Simulation summary

Q: What does PBEsol give for Ge3P4 (I-43d)?
A: The volume of the unit cell (28 atoms) is 552.3 Å³.

Q: What does r²SCAN give for LiEr2Pd6 (Fm-3m)?
A: The conventional cell volume is 588.2 Å³, the number of formula units Z is 4 and the volume per atom is 16.34 Å³.

Q: What does r²SCAN give for Ti28N33 (Fmmm)?
A: The volume of the conventional unit cell is 2445 Å³ and the number of atoms in the cell is 244.

Task: estimate the PBE result for TaNbMo2 (Fm-3m).
Answer: unit-cell volume (16 atoms) 269.9 Å³ and volume per atom 16.87 Å³

Task: estimate the PBE+D3(BJ) result for Ga2TeSe (P-3m1).
Answer: unit cell volume (8 atoms) 217.8 Å³

Q: What does PET-MAD-S 1.6 (machine-learned potential) give for Cs3H2F (Immm)?
A: The cell volume V is 360.8 Å³ and the number of formula units Z is 2.

Task: estimate the LDA result for MgCd2O3 (Cm).
Answer: unit cell volume 341.7 Å³ and number of formula units Z 4

Q: What does MACE-MPA-0 (machine-learned potential) give for CuO (C2/m)?
A: The unit cell volume (Z = 4) is 86.96 Å³.

Task: estimate the PBEsol result for ZrAgGa (P-62m).
Answer: unit cell volume 162.5 Å³ and number of formula units Z 3

Q: What does PBEsol give for CuGaSeS (I212121)?
A: The volume of the unit cell is 316.8 Å³ and the number of atoms in the cell is 16.

Task: estimate the LDA result for Ag2CdTiS2Se2 (Fmm2).
Answer: volume of the conventional unit cell (32 atoms) 748.1 Å³

Task: estimate the r²SCAN result for Sr3Mg2As4 (C2/m).
Answer: unit cell volume 479.0 Å³ and number of atoms in the cell 18

Q: What does r2SCAN+rVV10 give for Ag4CdCl8 (R-3)?
A: The unit-cell volume (hexagonal axes, 39 atoms) is 916.9 Å³.

Task: estimate the PBEsol result for PdZn (Pmmn).
Answer: volume of the conventional unit cell (4 atoms) 56.14 Å³ and volume per atom 14.04 Å³

Task: estimate the SevenNet-l3i5 (machine-learned potential) result for TaVSi3C5 (Cm).
Answer: unit cell volume (Z = 2) 227.4 Å³

Q: What does r2SCAN+rVV10 give for GeO2 (P42/nmc)?
A: The unit cell volume is 64.02 Å³, the number of formula units Z is 2 and the volume per atom is 10.67 Å³.